Simulation summary

formula	symmetry	functional	energy above the hull (EAH) [meV atom⁻¹]	cohesive energy of the solid [eV/atom]	DOS at the Fermi level [per eV per atom]	unrenormalized Sommerfeld coefficient γ$_0$ [mJ/(mol K²)]	density [g/cm³]	E$_{form}$ (SOC) [eV/atom]
AgPtSbO6	P-31c	r2SCAN	93	3.88	0.30	6.30	7.94	-0.767